DFT results

crystal & space group & system & functional & remark & result & expt. \\
\hline
YFeAl2 & Cmcm & - & r²SCAN & - & energy above the convex hull 105 meV/atom; cohesive energy (E_coh) 4.32 eV atom⁻¹; D(EF) 0.55 per eV per atom; bare Sommerfeld coefficient 5.20 mJ/(mol K²); ρ 4.47 g/cm³ & - \\
Pd13P2 & P-1 & - & r²SCAN & - & energy above the convex hull 41 meV/atom; cohesive energy (E_coh) 4.27 eV atom⁻¹; D(EF) 0.43 per eV per atom; bare Sommerfeld coefficient 15.3 mJ/(mol K²); ρ 10.55 g/cm³ & - \\
C6H8CdN10O2 & Fdd2 & - & r2SCAN+rVV10 & - & vibrational entropy S_vib at T = 50 K 43 J/(mol K); vibrational entropy S_vib at T = 100 K 119 J/(mol K); vibrational entropy S_vib at T = 200 K 246 J/(mol K); vibrational entropy S_vib at T = 298 K 346 J/(mol K); vibrational entropy S_vib at T = 600 K 597 J/(mol K); vibrational entropy S_vib at T = 1000 K 850 J/(mol K) & - \\
a-As23Se77 & - & - & r2SCAN+rVV10 & a learned potential made the glass & vibrational entropy S_vib at 300 K 5.21 k_B per atom; zero-point energy 25.2 meV/atom & - \\
Sc5Co4Ni & P4/mmm & +0.8% uniaxial deformation along [100] & PBEsol+DMFT & - & electronic heat capacity coefficient 28.17 mJ/(mol K²) & - \\
MoCo4Cu & I422 & - & PBEsol+DMFT & - & electronic heat capacity coefficient 51.828 mJ/(mol K²) & - \\
monoclinic BaCO3 & P21/m & - & r²SCAN & - & vibrational entropy S_vib at T = 50 K 12.5 J/(mol K); vibrational entropy S_vib at T = 100 K 39.5 J/(mol K); vibrational entropy S_vib at T = 200 K 82.5 J/(mol K); vibrational entropy S_vib at T = 298 K 113.0 J/(mol K); vibrational entropy S_vib at T = 600 K 179.0 J/(mol K); vibrational entropy S_vib at T = 1000 K 235.5 J/(mol K) & BaCO3 (Pnma): standard entropy = 112 J/(mol K) (298 K) \\
CaLaNi2Ge4 & Amm2 & - & r²SCAN & - & energy above the convex hull 5 meV/atom; cohesive energy (E_coh) 4.54 eV atom⁻¹; D(EF) 0.40 per eV per atom; bare Sommerfeld coefficient 7.60 mJ/(mol K²); ρ 6.48 g/cm³ & - \\
Mo6AlSn & Pm-3 & - & r²SCAN & - & energy above the convex hull 32 meV/atom; cohesive energy (E_coh) 5.18 eV atom⁻¹; D(EF) 0.55 per eV per atom; bare Sommerfeld coefficient 10.32 mJ/(mol K²); ρ 9.44 g/cm³; DFT+SOC formation energy -0.095 eV atom⁻¹ & - \\
Rb2PdCl3F & Amm2 & - & r2SCAN, harmonic & - & ratio of the frequencies just above and just below the lowest phonon gap in r2SCAN (1 for a gapless spectrum) 1.27; r2SCAN ZPE 28.2 meV/atom; phonon entropy at 298 K calculated with r2SCAN 278.6 J/(mol K) & - \\
Y3AlN & Cmcm & - & r²SCAN & - & energy above the convex hull 97 meV/atom; cohesive energy (E_coh) 5.11 eV atom⁻¹; D(EF) 0.37 per eV per atom; bare Sommerfeld coefficient 4.35 mJ/(mol K²); ρ 4.62 g/cm³ & - \\
La5NiFe4O15 & C2/m & - & r2SCAN+U & - & energy above the convex hull 10 meV/atom; D(EF) 0.05 per eV per atom; bare Sommerfeld coefficient 3.0 mJ/(mol K²); ρ 6.72 g/cm³ & - \\